Ni5SnS2 [I4/mmm, No. 139] was studied in N12, where its calculated band gap equals 0.00 eV.
Within r2SCAN, Hf3Zr3MnTe2 [P-62m, No. 189] is found to have a shear modulus of 56.3 GPa, a Young's modulus of 145 GPa, a Poisson ratio of 0.29, a density of 9.75 g/cm³, a hydrostatic bulk modulus of 113 GPa and a universal anisotropy index of 0.50.
Within r2SCAN+U, LiCo(SO4)F [P-1, No. 2] is found to have a hole mass (at 3° from c) of 3.4 m_e and a hole mass (at 25° from [110]) of 8.4 m_e.
the InS(100) (Pnnm)/YScO3(100) (Pnma) heterointerface was studied in r2SCAN+rVV10 with HSE06 band edges, where its valence offset (film less substrate) equals 1.07 eV and its conduction offset (film less substrate) equals -3.35 eV.